According to r²SCAN+rVV10 and r²SCAN, In2S3 (space group Cc, no. 9) has a longitudinal piezoelectric e constant maximised over direction of 0.33 C m⁻², a maximum longitudinal piezoelectric strain coefficient of 8.4 pC/N, a highest piezoelectric d constant for shear deformation of 17.5 pC/N, an absolute hydrostatic piezoelectric constant d_h of 1.4 pC/N, an effective g_33 along the optimum direction of 105 mV m/N and a square of the maximum thickness-mode electromechanical coupling factor of 2.6 %.